First-principles data

formula; space group; case; functional; remark; formation energy [eV]
monoclinic MoVO2; No. 7; neutral vacancy on the Mo sublattice, Mo-rich chemical potentials; r2SCAN+U; -; 0.9
cubic Cr4TaTi; No. 216; neutral Ti-on-Cr antisite, 24-atom cell, μi = μi(pure element); DFT (LDA); doubtful: it includes the strain energy of another functional's geometry; 0.0